Simulation summary

Task: estimate the r2SCAN+rVV10 result for Cs4KCuO2S (P4/mmm).
Answer: energy above the ground-state hull 48 meV/atom, cohesion energy 3.07 eV per atom and theoretical density 3.94 g/cm^3

Task: estimate the r2SCAN+U result for LiCrP2O7 (P2_1) (at 600 K).
Answer: frequency below which phonons contribute 50% of κL in 100 nm grains 72 cm⁻¹ and frequency below which phonons contribute 90% of κL in 100 nm grains 229 cm⁻¹

Q: What does HSE give for Mg2ScCu3 (P4/mmm)?
A: The volume per atom is 16.4 Å³ per atom.

Q: What does r²SCAN give for Au9InSn2 (P-1)?
A: The volume per atom is 19.7 Å³ per atom.